Calculated properties

monoclinic Cu2 S1 Se1 Te1 Zr1 (space group C2/m, #12) | r2SCAN meta-GGA | ⟨ω_ph⟩: 159 cm-1 | Debye temperature from the first moment of the phonon density of states: 305 K | width of the largest phonon bandgap: 79 cm-1 | energy of zero-point lattice vibrations: 29.6 meV per atom | isochoric specific heat capacity (298 K): 0.309 J g⁻¹ K⁻¹
rhombohedral Cr1 Hf3 Se8 (space group R-3m, #166), evaluated at temperature T = 300 K | r²SCAN+rVV10 | 50% quantile of the κ_L-weighted phonon frequency distribution: 30 cm-1 | 90% quantile of the κ_L-weighted phonon frequency distribution: 71 cm-1
monoclinic Fe4 H3 O15 P3 (space group C2/c, #15) | r²SCAN+U | electron occupation of the 3d subshell per iron atom: 5.6 | occupied Fe 3d band center relative to the valence band maximum: -5.72 eV | electron occupation of the 1s subshell per hydrogen atom: 0.3 | occupied H 1s band center relative to the valence band maximum: -5.92 eV | electron occupation of the 3p subshell per phosphorus atom: 1.0 | occupied P 3p band center relative to the valence band maximum: -5.14 eV
hexagonal Cd1 Ti3 (space group P6_3/mmc, #194) | DFT (PBEsol) | ΔE_f: 0.03 eV/atom
LuCuB5O10 (space group Ibam) | r2SCAN meta-GGA | bulk modulus: 139 GPa
AgAsS2 (space group P21) | r2SCAN meta-GGA | n-type DOS effective mass: 0.53 m_0 | N_c at 300 K: 9.7e+18 per cm³ | energy separation between the two lowest conduction bands: 0.85 eV | hole effective mass m_h*: 0.69 m_0 | hole DOS effective mass: 1.5 m_0 | effective density of states at the valence band edge at 300 K: 4.6e+19 per cm³
CsKTlSb (space group Amm2) | r²SCAN+rVV10 | energy above the hull (EAH): 53 meV per atom | cohesive energy per atom: 2.14 eV/atom | ρ: 4.71 g cm⁻³ | formation energy with SOC: -0.451 eV/atom
tetragonal P1 Se1 U1 (space group P4/nmm, #129) | r2SCAN meta-GGA | magnitude of the spin contribution to the uranium magnetic moment in the presence of SOC: 2.11 μ_B | spin contribution to the total magnetic moment with SOC: 2.31 μB per formula unit
rhombohedral Mg1 O6 Si2 Sn1 (space group R3, #146) | rev-vdW-DF2 | calculated lowest direct bandgap: 3.157 eV
trigonal Nb10 Sn7 (space group P-31m, #162) | r2SCAN meta-GGA | L* value: 76 | a*: 0.00 | b* coordinate in CIELAB colour space: 3 | CIELAB chroma: 3
tetragonal As1 Ba2 Bi1 Ca2 O1 (space group I4mm, #107), conduction-band electrons | HSE06 + SOC | max. power factor/τ (T = 300 K): 2.6 ×10¹⁰ W/(m K² s) | max. power factor/τ (T = 600 K): 7.0 ×10¹⁰ W/(m K² s) | max. power factor/τ (T = 900 K): 12 ×10¹⁰ W/(m K² s)
GeSb2Se4 (space group R3m) | r²SCAN+rVV10 | Ge root mean square displacement (1D RMSD) at 298 K: 0.120 Å | Sb root mean square displacement (1D RMSD) at 298 K: 0.124 Å | Se root mean square displacement (1D RMSD) at 298 K: 0.111 Å
rhombohedral Cl6 Rb1 Ru1 (space group R-3m, #166) | r²SCAN+rVV10 | separation of the two highest valence bands in the VBM spin channel: 0.31 eV
Hf2NiSb (space group P21/m) | r2SCAN meta-GGA | elastic constant C11: 231 GPa | elastic constant C12: 78.0 GPa | elastic constant C13: 97.5 GPa | elastic constant C22: 220 GPa | elastic constant C23: 115 GPa | elastic constant C33: 195 GPa
double perovskite La2ZnTiO6, O vacancy (VO), Wyckoff position 4e at (0.34, 0.22, 0.04) | r²SCAN with HSE06 band edges | 0–0 transition energy for hole capture starting from charge state +1: 3.15 eV
Pd8SnTe2 (space group C2/m) | r2SCAN meta-GGA | density of states at the Fermi level: 0.36 per eV per atom
triclinic Co1 F6 Fe1 Tl1 (space group P-1, #2) | r²SCAN+U | magnetization M: 0.00 μ_B/atom
tetragonal Co2 Ge2 La1 (space group I4/mmm, #139) | DFT (PBEsol) | electronic DOS in a window of about ±0.2 eV centered on the Fermi energy: 0.888 states/eV per atom
triclinic P1 S2 Sc1 Se2 (space group P-1, #2), evaluated at temperature T = 300 K | r²SCAN+rVV10 | Λ_median of heat-carrying phonons: 32 nm | median group speed of heat-conducting phonon modes: 2.0 km/s | κ-weighted median phonon relaxation time: 13 ps
Hf5SnGe2 (space group I4/mcm), 119Sn Mössbauer spectrum | r2SCAN meta-GGA | isomer shift at Sn nuclei (CaSnO3 or SnO2 standard): 1.53 mm/s | nuclear quadrupole splitting of Sn: -0.31 mm/s | electric field gradient V_zz at Sn: 3.74 ×10²¹ V/m² | EFG asymmetry parameter η at the Sn site: 0.00
C10H8N2O4S (space group P-1) | r2SCAN meta-GGA | r2SCAN E_g w/o SOC: 2.23 eV
amorphous ZrO2 with a Co3Tc metal gate | r²SCAN with HSE06 band edges (remark: a learned potential made the glass; doubtful) | hole barrier height: 3.503 eV
orthorhombic C2 N2 (space group Pbca, #61) | r2SCAN meta-GGA | ΔE_f: 0.73 eV/atom
ScAl7 (space group Fm-3m) | r2SCAN meta-GGA | ω_p: 7.40 eV | Fermi-surface rms average of v_F: 8.86 ×10⁵ m/s | ρ_0 × λ: 8.51 ×10⁻¹⁶ Ω m²